ReO3-type tungsten trioxide by PBE => volume of the conventional unit cell 56.36 Å³, number of formula units Z 1, volume per atom 14.09 Å³
tetragonal Pd2CuAg5 [P4/mmm] by r²SCAN => volume of the conventional unit cell 127.6 Å³, number of atoms in the cell 8, volume per atom 15.95 Å³
monoclinic Tl2Cr3Te6 [C2/m] by r2SCAN+rVV10 => volume of the conventional unit cell (22 atoms) 649.2 Å³
rhombohedral NaCoF6 [R-3] by r2SCAN+rVV10 => volume of the conventional unit cell (hexagonal axes, 24 atoms) 290.5 Å³